DFT results

fcc Fe, -1% uniaxial strain along [110] / r²SCAN+SOC / total magnetic moment per atom 2.79 Bohr magnetons per atom; vs experiment: Fe (fcc, Fm-3m): saturation moment per atom = 2.5 μB (film, metastable fcc, epitaxial, high-spin, lattice constant 3.65 A)
BiGaPt₂Zr₂ (space group No. 122), Bi vacancy / DD-RSH-CAM / E(3−/2−) - E_VBM 1.05 eV / E_CBM - E(3−/2−) 0.01 eV
SbPO₄ (space group No. 11), O vacancy, site 4f at 0.18 0.57 0.23 / HSE (remark: further charges may be stable) / E(0/2+) - E_VBM 2.38 eV / E_CBM - E(0/2+) 3.08 eV
CaRb₆I₈ (space group No. 148) / r²SCAN+rVV10 / E(VB) − E(VB−1) 0.00 eV
Hg₂Cd₃Se₅ (space group No. 160) / PET-OMAD-S (machine-learned potential) / ΔEf -0.42 eV atom⁻¹
HfRbF₅ (space group No. 64), F vacancy, site 16g at 0.14 0.21 0.29 / r²SCAN with HSE06 band edges / number of unpaired electrons (q = +1) 0.00 / number of unpaired electrons (q = 0) 1 / number of unpaired electrons (q = -1) 0.00
(0001) GaNiBi₂O₆ surface (space group No. 146), terminated by Bi over 3 O / r²SCAN / work function φ 4.02 eV
bcc K / r²SCAN / unscreened plasma energy of the conduction electrons 4.25 eV / lowest bulk plasmon energy 3.74 eV / −Re(ε)/Im(ε) at a wavelength of 633 nm 12 / solar-weighted absorptance of an optically thick sample 8 % / VLT (10 nm film) 94 % / mean ε2 over 800–2500 nm (interband only, no Drude term) 0.00; vs experiment: plasma energy = 3.84 eV (300 K, extrapolated from infrared, Drude fit from infrared)
TiN(100)/TlBiS₂(10-14) stack / r²SCAN+rVV10 / shortest interatomic distance across the interface 2.49 Å / dipole potential step across the interface -0.919 eV
Pu₃CsF₁₀ (space group No. 12) / r²SCAN+U / Pu spin moment magnitude (with SOC) 4.25 Bohr magnetons / total spin magnetic moment with spin-orbit coupling 14.55 μB per formula unit
Rb₂SnCl₆(111) on Bi₂Se₃(0001) / r²SCAN+rVV10 with HSE06 band edges / barrier height for holes going from Rb₂SnCl₆ to Bi₂Se₃ -2.08 eV
Pb2TiSnO6 (space group Fm-3m) / GGA-PBEsol / elastic stiffness c44 28.89 GPa / VRH Poisson's ratio 0.379 / longitudinal sound velocity vl (polycrystalline) 5.204 km/s / transverse elastic wave velocity in the polycrystal 2.299 km/s / Debye temperature from elastic wave velocities 330.6 K
LuCuSi (space group P63/mmc), (11-20) surface, 4.1 Å film / r²SCAN+SOC (remark: doubtful: it includes the strain energy of another functional's geometry) / surface energy γ 1.66 J/m^2
NiTiAs (space group No. 62) / r²SCAN / shear modulus μ 72 GPa / Young modulus 191 GPa
FeHf₂Sc (space group No. 63) / r²SCAN / occupation n_3d per Sc atom 1.8 / centroid of the occupied Sc 3d PDOS (EF = 0) -1.36 eV / occupation n_5d per Hf atom 3.1 / centroid of the occupied Hf 5d PDOS (EF = 0) -1.71 eV / occupation n_3d per Fe atom 6.9 / centroid of the occupied Fe 3d PDOS (EF = 0) -1.99 eV
Bi₆SnIn₂Ba₃ (space group No. 164) / r²SCAN+rVV10 / occupation n_5p per Ba atom 6.0 / centroid of the occupied Ba 5p PDOS (EF = 0) -14.13 eV / occupation n_5s per In atom 1.7 / centroid of the occupied In 5s PDOS (EF = 0) -4.58 eV / occupation n_5p per In atom 1.6 / occupation n_5s per Sn atom 1.7
In2BiSb (space group P-4m2) / HSE / calculated E_gap 0.00 eV
Zn₂Pu (space group No. 227) / r²SCAN / CIELAB lightness L* 84 / color coordinate a* 2 / CIELAB yellow-blue coordinate b* 7 / C* value in CIELAB color space 7
monoclinic ZrO₂, Cᵢ migration, doubly negative / r²SCAN / Em in the (1 0 0) plane 1.97 eV / Em (3D, upper bound) 2.30 eV
TiZr₂Pb₃O₉ (space group No. 8), hole carriers / r²SCAN with spin–orbit coupling / maximum S²σ/τ at 300 K 11 ×10¹⁰ W/(m K² s) / maximum S²σ/τ at 600 K 27 ×10¹⁰ W/(m K² s) / maximum S²σ/τ at 900 K 40 ×10¹⁰ W/(m K² s)
HfZrTa2Ge2 (space group I4mm) / WC / near-Fermi-level density of states (DOS, window half-width ≈ 0.2 eV) 0.464 states/eV per atom
interface between crystalline W₃MoC₄ and amorphous Al₂O₃, with 4.5 O/nm² at the interface / r²SCAN with HSE06 band edges (remark: a learned potential made the glass; doubtful) / φBp 2.364 eV
cubic ZnTe, Zn-on-Te antisite, in the growth that favours it most / r²SCAN+rVV10 with HSE06 band edges / defect formation energy of the +2 charge state for EF at the valence band edge 1.25 eV / defect formation energy of the +1 charge state for EF at the valence band edge 1.88 eV / defect formation energy of the 0 charge state for EF at the valence band edge 2.96 eV / defect formation energy of the -1 charge state for EF at the valence band edge 4.05 eV / defect formation energy of the -2 charge state for EF at the valence band edge 5.93 eV / defect formation energy of the -3 charge state for EF at the valence band edge 8.70 eV
BiSiSe₃ (space group No. 148), mobile electrons / r²SCAN with spin–orbit coupling (remark: The undoped crystal's own electrons and holes change the coefficient by 10 μV/K or more up to 10¹⁸ per cm³ at 600 K and up to 10¹⁹ at 900 K, and the second set's often at heavier doping and lower temperature too. Those values hang on the gap, and on giving electrons and holes the same relaxation time. r2SCAN usually makes a gap too narrow. HSE06 gives these bands a gap of 0.72 eV) / Seebeck coefficient at 600 K and a carrier concentration of 1e+18 cm⁻³ -430 μV K⁻¹ / Seebeck coefficient at 600 K and a carrier concentration of 1e+19 cm⁻³ -254 μV K⁻¹ / Seebeck coefficient at 600 K and a carrier concentration of 1e+20 cm⁻³ -124 μV K⁻¹ / Seebeck coefficient at 600 K and a carrier concentration of 1e+21 cm⁻³ -73 μV K⁻¹
NiCaSi₃ (space group No. 107) / r²SCAN / mean atomic volume 15.9 Å³/atom
SiGe₈C (space group No. 160) / GGA-PBEsol (remark: doubtful: the k-mesh, or the interpolation on it, may be too coarse) / near-Fermi-level density of states (DOS, window half-width ≈ 0.2 eV) 0.071 states/eV per atom
ZnPd₄Ti₂Mg (space group No. 166), neutral Zn vacancy, 32-atom cell / LDA / near-Fermi-level density of states (DOS, window half-width ≈ 0.4 eV) 0.884 states/eV per atom
Sn₇Fe₂Ca₆ (space group No. 12) / r²SCAN / average Bader volume per Ca atom 15.7 Å3 / average Bader volume per Fe atom 17.8 Å3 / average Bader volume per Sn atom 39.5 Å3
Ta2V2WFe (space group P4mm) / PBEsol+SOC / near-Fermi-level density of states (DOS, window half-width ≈ 0.2 eV) 0.732 states/eV per atom / largest atomic spin magnetic moment 0.972 Bohr magnetons / maximum absolute local orbital moment 0.037 Bohr magnetons
HgMgS₂ (space group No. 156), substitutional Li impurity at the Mg site, in the growth that favours it most / r²SCAN with HSE06 band edges / defect formation energy at mid-gap 0.25 eV
CrBiTeO₆ (space group No. 163) / r²SCAN+U / Vzz(Bi) -11.5 ×10²¹ V/m² / ηQ(Bi) 0.01 / Bi NQCC (absolute value) 118 MHz / highest Bi NQR frequency 19.6 MHz / Vzz(Cr) 0.87 ×10²¹ V/m² / ηQ(Cr) 0.01
SnAuMg₆ (space group No. 123) / r²SCAN / partial DOS of Au 5d states at EF per eV and Au atom 0.057 / partial DOS of Sn 5s states at EF per eV and Sn atom 0.023 / partial DOS of Sn 5p states at EF per eV and Sn atom 0.39